formula & symmetry & functional & result \\
\hline
tetragonal AgMg2InTe4 & I-42m & r2SCAN+rVV10 shifted to the HSE06 gap & calculated onset above band gap 0.02 eV; onset of direct absorption at 10 per μm 2.69 eV; direct absorption at 589 nm 1.6 per μm; efficiency of an ideal solar cell 0.5 μm thick by direct absorption 20.5 % \\
monoclinic LiAgP2 & Cc & r2SCAN shifted to the HSE06 gap & calculated onset above band gap 0.58 eV; onset of direct absorption at 10 per μm 1.58 eV; direct absorption at 589 nm 27 per μm; efficiency of an ideal solar cell 0.5 μm thick by direct absorption 10.0 % \\
monoclinic MnPaP2N6 & C2/c & r2SCAN shifted to the HSE06 gap & calculated onset above band gap 0.14 eV; onset of direct absorption at 10 per μm 2.92 eV; direct absorption at 589 nm 0.00 per μm; efficiency of an ideal solar cell 0.5 μm thick by direct absorption 12.3 % \\
rhombohedral Y6AmO12 & R-3 & r2SCAN shifted to the HSE06 gap & calculated onset above band gap 0.18 eV; onset of direct absorption at 10 per μm 2.83 eV; direct absorption at 589 nm 1.3 per μm; efficiency of an ideal solar cell 0.5 μm thick by direct absorption 18.4 % \\
trigonal Cu2GaRuO4 & P-3m1 & r2SCAN shifted to the HSE06 gap & calculated onset above band gap 0.18 eV; onset of direct absorption at 10 per μm 2.05 eV; direct absorption at 589 nm 13 per μm; efficiency of an ideal solar cell 0.5 μm thick by direct absorption 23.5 % \\
CdPdPt2O6 & Cmmm & r2SCAN shifted to the HSE06 gap & calculated onset above band gap 0.25 eV; onset of direct absorption at 10 per μm 2.74 eV; direct absorption at 589 nm 0.13 per μm; efficiency of an ideal solar cell 0.5 μm thick by direct absorption 14.3 % \\
triclinic AlTi3S6 & P-1 & r2SCAN shifted to the HSE06 gap & calculated onset above band gap 0.31 eV; onset of direct absorption at 10 per μm 0.89 eV; efficiency of an ideal solar cell 0.5 μm thick by direct absorption 12.5 % \\
monoclinic K3LiPu2S6 & C2/m & r2SCAN+rVV10 shifted to the HSE06 gap & calculated onset above band gap 0.19 eV; onset of direct absorption at 10 per μm 2.13 eV; direct absorption at 589 nm 8.0 per μm; efficiency of an ideal solar cell 0.5 μm thick by direct absorption 23.2 % \\